Calculated properties

With r2SCAN+rVV10 with HSE06 band edges, we obtain for Cl vacancy in Rb2PtCl6 (space group Fm-3m) a zero-phonon line for electron capture in charge state +1 of 2.06 eV, a relaxation energy for electron capture in charge state +1 of 0.65 eV, a ⟨ħω⟩ (e⁻ capture, initial q = +1) of 35 meV, a lower limit of the Huang-Rhys parameter for electron capture at q = +1 of 18.7, a classical NMP barrier (e⁻ capture, initial charge state +1) of 0.78 eV and a PL peak position for radiative electron capture by the +1 charge state of 1.42 eV.

Calculations on a N substitutional on O in ZrHf7O16 (space group P-1) (Wyckoff position 2i (0.39, 0.85, 0.98)) with r2SCAN with HSE06 band edges (remark: further charges may be stable) yield a zero-phonon line for electron capture in charge state 0 of 4.12 eV, a relaxation energy for electron capture in charge state 0 of 1.27 eV, a ⟨ħω⟩ (e⁻ capture, initial q = 0) of 53 meV, a lower limit of the Huang-Rhys parameter for electron capture at q = 0 of 24.0 and a PL peak position for radiative electron capture by the 0 charge state of 2.84 eV.

Calculations on S on the Zn site in ZnSr2S3 (space group Pnma) with r2SCAN with HSE06 band edges (remark: further charges may be stable) yield a zero-phonon line for electron capture in charge state -1 of 1.65 eV, a relaxation energy for electron capture in charge state -1 of 0.56 eV, a ⟨ħω⟩ (e⁻ capture, initial q = -1) of 29 meV, a lower limit of the Huang-Rhys parameter for electron capture at q = -1 of 19.6, a classical NMP barrier (e⁻ capture, initial charge state -1) of 0.52 eV and a PL peak position for radiative electron capture by the -1 charge state of 1.08 eV.

With r2SCAN with HSE06 band edges, we obtain for an Al substitutional on Si in β-trisilicon tetranitride (space group P6_3/m) a zero-phonon line for electron capture in charge state 0 of 4.90 eV, a ⟨ħω⟩ (e⁻ capture, initial q = 0) of 90 meV and a PL peak position for radiative electron capture by the 0 charge state of 4.14 eV.

With r2SCAN with HSE06 band edges, we obtain for a S substitutional on Cl in BaSbO2Cl (space group Cmcm) a zero-phonon line for electron capture in charge state 0 of 2.73 eV, a relaxation energy for electron capture in charge state 0 of 0.80 eV, a ⟨ħω⟩ (e⁻ capture, initial q = 0) of 38 meV, a lower limit of the Huang-Rhys parameter for electron capture at q = 0 of 21.1, a classical NMP barrier (e⁻ capture, initial charge state 0) of 1.16 eV and a PL peak position for radiative electron capture by the 0 charge state of 1.93 eV.

With r2SCAN+rVV10 with HSE06 band edges, we obtain for Se on the Si site in olivine-type Ca2SiSe4 (remark: further charges may be stable) a zero-phonon energy for hole capture at a centre of charge -1 of 2.03 eV, a reorganization energy for hole capture by the q = -1 defect of 0.91 eV, a mean phonon energy ħω for hole capture at q = -1 of 16 meV, a Huang–Rhys factor (lower bound) for hole capture in the -1 charge state of 57.7, a classical energy barrier for hole capture by multiphonon emission at charge -1 of 0.34 eV and a luminescence peak if a centre of charge -1 captures a hole radiatively of 1.12 eV.

Calculations on interstitial H in RbI3 (space group Pnma) with r2SCAN+rVV10 with HSE06 band edges yield a zero-phonon line for electron capture in charge state 0 of 1.38 eV, a relaxation energy for electron capture in charge state 0 of 0.71 eV, a ⟨ħω⟩ (e⁻ capture, initial q = 0) of 66 meV, a classical NMP barrier (e⁻ capture, initial charge state 0) of 0.16 eV, a PL peak position for radiative electron capture by the 0 charge state of 0.67 eV and a full width at half maximum of the emission band at 300 K for electron capture at charge 0 of 0.55 eV.

Calculations on Ge on the Hf site in scheelite-type hafnium germanate with r2SCAN with HSE06 band edges (remark: further charges may be stable) yield a zero-phonon energy for hole capture at a centre of charge -2 of 3.56 eV, a reorganization energy for hole capture by the q = -2 defect of 1.15 eV, a mean phonon energy ħω for hole capture at q = -2 of 54 meV, a Huang–Rhys factor (lower bound) for hole capture in the -2 charge state of 21.3, a classical energy barrier for hole capture by multiphonon emission at charge -2 of 1.27 eV and a luminescence peak if a centre of charge -2 captures a hole radiatively of 2.41 eV.

Calculations on an interstitial Co atom in 2H-molybdenum(IV) sulfide (space group P6_3/mmc) with r2SCAN+rVV10 with HSE06 band edges yield a zero-phonon energy for hole capture at a centre of charge -1 of 0.86 eV, a reorganization energy for hole capture by the q = -1 defect of 0.09 eV, a mean phonon energy ħω for hole capture at q = -1 of 39 meV, a Huang–Rhys factor (lower bound) for hole capture in the -1 charge state of 2.3, a classical energy barrier for hole capture by multiphonon emission at charge -1 of 1.64 eV and a luminescence peak if a centre of charge -1 captures a hole radiatively of 0.77 eV.

With r2SCAN with HSE06 band edges, we obtain for an Ir monovacancy in skutterudite Ge3Ir2S3 (at (0.0, 0.5, 0.75), Wyckoff 18f) (remark: further charges may be stable) a zero-phonon energy for hole capture at a centre of charge -2 of 0.85 eV, a reorganization energy for hole capture by the q = -2 defect of 0.20 eV, a mean phonon energy ħω for hole capture at q = -2 of 21 meV, a Huang–Rhys factor (lower bound) for hole capture in the -2 charge state of 9.5, a classical energy barrier for hole capture by multiphonon emission at charge -2 of 0.52 eV and a luminescence peak if a centre of charge -2 captures a hole radiatively of 0.65 eV.

With DD-RSH-CAM, we obtain for an interstitial H atom in HfTiO4 (hafnium titanate) (space group P-1) (remark: further charges may be stable) a zero-phonon energy for hole capture at a centre of charge 0 of 3.95 eV, a reorganization energy for hole capture by the q = 0 defect of 1.01 eV, a mean phonon energy ħω for hole capture at q = 0 of 84 meV and a Huang–Rhys factor (lower bound) for hole capture in the 0 charge state of 12.1.

With r2SCAN with HSE06 band edges, we obtain for N vacancy in YSi3N5 (space group P212121) (site 4a at 0.18 0.7 0.7) (remark: further charges may be stable) a zero-phonon line for electron capture in charge state +3 of 3.47 eV, a relaxation energy for electron capture in charge state +3 of 1.95 eV, a ⟨ħω⟩ (e⁻ capture, initial q = +3) of 52 meV, a lower limit of the Huang-Rhys parameter for electron capture at q = +3 of 37.3, a classical NMP barrier (e⁻ capture, initial charge state +3) of 0.30 eV and a PL peak position for radiative electron capture by the +3 charge state of 1.52 eV.

With r2SCAN with HSE06 band edges, we obtain for S vacancy in Ba2LaAg5S6 (space group C2/m) (site 4i at 0.41 0 0.26) (remark: further charges may be stable; From another starting structure this defect rearranged the whole cell, so a lower form exists, its energies are upper limits, and its levels may be wrong) a zero-phonon line for electron capture in charge state +2 of 1.25 eV, a relaxation energy for electron capture in charge state +2 of 0.76 eV, a ⟨ħω⟩ (e⁻ capture, initial q = +2) of 12 meV, a lower limit of the Huang-Rhys parameter for electron capture at q = +2 of 63.2, a classical NMP barrier (e⁻ capture, initial charge state +2) of 0.08 eV and a PL peak position for radiative electron capture by the +2 charge state of 0.49 eV.

Calculations on Pb on Zr's site in Pb5ZrTi4O15 (space group Cmm2) with r2SCAN with HSE06 band edges yield a zero-phonon energy for hole capture at a centre of charge -2 of 1.64 eV, a reorganization energy for hole capture by the q = -2 defect of 0.84 eV, a mean phonon energy ħω for hole capture at q = -2 of 68 meV, a Huang–Rhys factor (lower bound) for hole capture in the -2 charge state of 12.3, a classical energy barrier for hole capture by multiphonon emission at charge -2 of 0.19 eV and a luminescence peak if a centre of charge -2 captures a hole radiatively of 0.80 eV.

With r2SCAN with HSE06 band edges, we obtain for Se vacancy in Ag2CdSiSe2S2 (space group C2) a zero-phonon energy for hole capture at a centre of charge +1 of 0.94 eV, a reorganization energy for hole capture by the q = +1 defect of 0.49 eV, a mean phonon energy ħω for hole capture at q = +1 of 24 meV, a Huang–Rhys factor (lower bound) for hole capture in the +1 charge state of 20.1, a classical energy barrier for hole capture by multiphonon emission at charge +1 of 0.11 eV and a luminescence peak if a centre of charge +1 captures a hole radiatively of 0.46 eV.

Calculations on a Li substitutional on Sr in SnSr6O8 (space group Fm-3m) with r2SCAN with HSE06 band edges (remark: further charges may be stable) yield a zero-phonon line for electron capture in charge state 0 of 2.73 eV, a relaxation energy for electron capture in charge state 0 of 1.13 eV, a ⟨ħω⟩ (e⁻ capture, initial q = 0) of 44 meV, a lower limit of the Huang-Rhys parameter for electron capture at q = 0 of 25.7, a classical NMP barrier (e⁻ capture, initial charge state 0) of 0.57 eV and a PL peak position for radiative electron capture by the 0 charge state of 1.60 eV.

With DD-RSH-CAM, we obtain for an interstitial H atom in wolframite-type scandium orthoniobate (remark: further charges may be stable) a zero-phonon energy for hole capture at a centre of charge 0 of 4.91 eV, a reorganization energy for hole capture by the q = 0 defect of 1.13 eV, a mean phonon energy ħω for hole capture at q = 0 of 89 meV, a Huang–Rhys factor (lower bound) for hole capture in the 0 charge state of 12.7, a classical energy barrier for hole capture by multiphonon emission at charge 0 of 3.16 eV and a luminescence peak if a centre of charge 0 captures a hole radiatively of 3.78 eV.

Calculations on interstitial Pb in Pb5O4(SO4) (space group P21/c) with r2SCAN with HSE06 band edges (remark: further charges may be stable) yield a zero-phonon energy for hole capture at a centre of charge 0 of 2.28 eV, a reorganization energy for hole capture by the q = 0 defect of 0.75 eV, a mean phonon energy ħω for hole capture at q = 0 of 29 meV, a classical energy barrier for hole capture by multiphonon emission at charge 0 of 0.77 eV, a luminescence peak if a centre of charge 0 captures a hole radiatively of 1.52 eV and a photoluminescence linewidth at 300 K for recombination of a valence-band hole with the defect in charge state 0 of 0.49 eV.

With r2SCAN with HSE06 band edges, we obtain for S on Al's site in Ag2Al2SeS3 (space group C2) a zero-phonon line for electron capture in charge state 0 of 1.66 eV, a relaxation energy for electron capture in charge state 0 of 0.53 eV, a ⟨ħω⟩ (e⁻ capture, initial q = 0) of 25 meV, a classical NMP barrier (e⁻ capture, initial charge state 0) of 0.60 eV, a PL peak position for radiative electron capture by the 0 charge state of 1.13 eV and a full width at half maximum of the emission band at 300 K for electron capture at charge 0 of 0.40 eV.

Calculations on a Cl substitutional on O in Al7Sr6O16F (space group I-42d) (16e (0.07, 0.19, 0.31)) with r2SCAN with HSE06 band edges yield a zero-phonon energy for hole capture at a centre of charge 0 of 3.90 eV, a reorganization energy for hole capture by the q = 0 defect of 2.54 eV, a luminescence peak if a centre of charge 0 captures a hole radiatively of 1.36 eV and a photoluminescence linewidth at 300 K for recombination of a valence-band hole with the defect in charge state 0 of 0.91 eV.

With r2SCAN with HSE06 band edges, we obtain for S on O's site in Sc2(SeO3)3 (space group P63/m) (site 12i at 0.17 0.75 0.58) (remark: further charges may be stable) a zero-phonon line for electron capture in charge state +2 of 3.91 eV, a relaxation energy for electron capture in charge state +2 of 1.94 eV, a ⟨ħω⟩ (e⁻ capture, initial q = +2) of 43 meV, a lower limit of the Huang-Rhys parameter for electron capture at q = +2 of 45.5, a classical NMP barrier (e⁻ capture, initial charge state +2) of 0.50 eV and a PL peak position for radiative electron capture by the +2 charge state of 1.97 eV.

With r2SCAN+rVV10 with HSE06 band edges, we obtain for a Ge monovacancy in gamma-Sr2GeSe4 a zero-phonon line for electron capture in charge state +1 of 1.47 eV, a relaxation energy for electron capture in charge state +1 of 0.55 eV, a ⟨ħω⟩ (e⁻ capture, initial q = +1) of 14 meV, a lower limit of the Huang-Rhys parameter for electron capture at q = +1 of 39.9, a classical NMP barrier (e⁻ capture, initial charge state +1) of 0.39 eV and a PL peak position for radiative electron capture by the +1 charge state of 0.92 eV.

Calculations on a Cr monovacancy in C18H15CrNO3 (space group P-1) with r2SCAN+rVV10 with HSE06 band edges yield a zero-phonon line for electron capture in charge state 0 of 2.36 eV, a relaxation energy for electron capture in charge state 0 of 1.45 eV, a ⟨ħω⟩ (e⁻ capture, initial q = 0) of 100 meV and a classical NMP barrier (e⁻ capture, initial charge state 0) of 0.14 eV.

With r2SCAN with HSE06 band edges, we obtain for Te on the Ti site in TiCaTeO6 (space group P312) (remark: further charges may be stable) a zero-phonon energy for hole capture at a centre of charge 0 of 2.87 eV, a reorganization energy for hole capture by the q = 0 defect of 1.14 eV, a mean phonon energy ħω for hole capture at q = 0 of 61 meV, a classical energy barrier for hole capture by multiphonon emission at charge 0 of 0.66 eV, a luminescence peak if a centre of charge 0 captures a hole radiatively of 1.73 eV and a photoluminescence linewidth at 300 K for recombination of a valence-band hole with the defect in charge state 0 of 0.68 eV.

Calculations on a Ti substitutional on Nb in NbLaNaKO5 (space group P4/nmm) with r2SCAN with HSE06 band edges (remark: further charges may be stable) yield a zero-phonon line for electron capture in charge state 0 of 3.78 eV, a relaxation energy for electron capture in charge state 0 of 1.50 eV, a ⟨ħω⟩ (e⁻ capture, initial q = 0) of 51 meV, a lower limit of the Huang-Rhys parameter for electron capture at q = 0 of 29.3 and a PL peak position for radiative electron capture by the 0 charge state of 2.28 eV.

Calculations on an interstitial H atom in ZnCdGe2P4 (space group I-4) with r2SCAN with HSE06 band edges yield a zero-phonon energy for hole capture at a centre of charge -1 of 0.94 eV, a reorganization energy for hole capture by the q = -1 defect of 0.26 eV, a mean phonon energy ħω for hole capture at q = -1 of 34 meV, a Huang–Rhys factor (lower bound) for hole capture in the -1 charge state of 7.7, a classical energy barrier for hole capture by multiphonon emission at charge -1 of 0.44 eV and a luminescence peak if a centre of charge -1 captures a hole radiatively of 0.68 eV.

Calculations on a F substitutional on O in CaGeB2O6 (space group R-3) with r2SCAN with HSE06 band edges yield a zero-phonon energy for hole capture at a centre of charge -1 of 4.61 eV, a reorganization energy for hole capture by the q = -1 defect of 1.74 eV, a mean phonon energy ħω for hole capture at q = -1 of 69 meV, a Huang–Rhys factor (lower bound) for hole capture in the -1 charge state of 25.2, a classical energy barrier for hole capture by multiphonon emission at charge -1 of 1.18 eV and a luminescence peak if a centre of charge -1 captures a hole radiatively of 2.87 eV.

Calculations on a S interstitial in CaIn2S4 (calcium indium sulfide) (space group Cccm) with r2SCAN with HSE06 band edges (remark: further charges may be stable) yield a zero-phonon line for electron capture in charge state +2 of 2.16 eV, a relaxation energy for electron capture in charge state +2 of 1.74 eV, a ⟨ħω⟩ (e⁻ capture, initial q = +2) of 23 meV, a lower limit of the Huang-Rhys parameter for electron capture at q = +2 of 76.7 and a classical NMP barrier (e⁻ capture, initial charge state +2) of 0.03 eV.

With r2SCAN with HSE06 band edges, we obtain for a Li substitutional on Ca in dolomite-type CaSnB2O6 (remark: further charges may be stable) a zero-phonon line for electron capture in charge state 0 of 4.34 eV, a relaxation energy for electron capture in charge state 0 of 1.37 eV, a ⟨ħω⟩ (e⁻ capture, initial q = 0) of 83 meV, a lower limit of the Huang-Rhys parameter for electron capture at q = 0 of 16.6, a classical NMP barrier (e⁻ capture, initial charge state 0) of 1.61 eV and a PL peak position for radiative electron capture by the 0 charge state of 2.97 eV.

Calculations on a Lu interstitial in ZrLu2O5 (space group Cmcm) with r2SCAN with HSE06 band edges yield a zero-phonon energy for hole capture at a centre of charge +1 of 4.36 eV, a reorganization energy for hole capture by the q = +1 defect of 1.04 eV, a mean phonon energy ħω for hole capture at q = +1 of 51 meV, a classical energy barrier for hole capture by multiphonon emission at charge +1 of 2.64 eV, a luminescence peak if a centre of charge +1 captures a hole radiatively of 3.32 eV and a photoluminescence linewidth at 300 K for recombination of a valence-band hole with the defect in charge state +1 of 0.63 eV.

Calculations on a C substitutional on N in Na2LiN3H6 (space group P4_2/m) (8k site at (0.2, 0.72, 0.34)) with r2SCAN with HSE06 band edges yield a zero-phonon energy for hole capture at a centre of charge -1 of 2.93 eV, a reorganization energy for hole capture by the q = -1 defect of 1.15 eV, a mean phonon energy ħω for hole capture at q = -1 of 68 meV, a Huang–Rhys factor (lower bound) for hole capture in the -1 charge state of 17.0, a classical energy barrier for hole capture by multiphonon emission at charge -1 of 0.69 eV and a luminescence peak if a centre of charge -1 captures a hole radiatively of 1.78 eV.

With r2SCAN+rVV10 with HSE06 band edges, we obtain for Te vacancy in Cd4Te3Se (space group Pmm2) (site 1c at 0.5 0 0.26) (remark: further charges may be stable) a zero-phonon line for electron capture in charge state +1 of 1.13 eV, a relaxation energy for electron capture in charge state +1 of 0.78 eV, a ⟨ħω⟩ (e⁻ capture, initial q = +1) of 9 meV, a lower limit of the Huang-Rhys parameter for electron capture at q = +1 of 87.7 and a classical NMP barrier (e⁻ capture, initial charge state +1) of 0.04 eV.